First-principles data

Boltzmann transport at a constant relaxation time (r²SCAN's bands fitted to HSE06's, with spin-orbit coupling) run on Ba3O9W2 (R-3c), temperature: 900, bands: hse06, doping: 19 finished: CRTA Seebeck coefficient α at nh = 10¹⁹ cm⁻³ and T = 900 K = 588 μV/K, conductivity effective mass m*c for 10¹⁹ cm⁻³ p-type doping at 900 K = 12.4 m_e, Fermi surface complexity factor at a hole concentration of 10¹⁹ cm⁻³ and 900 K = 0.1, p-type power factor maximised over carrier concentration at 900 K for a 10 fs scattering time = 7.2 μW/(cm K²), maximum p-type power factor along the best axis at 900 K (τ = 10 fs) = 9.9 μW/(cm K²), ratio of the maximum p-type power factor along the best axis to the worst-axis power factor at the same carrier concentration and 900 K = 1.7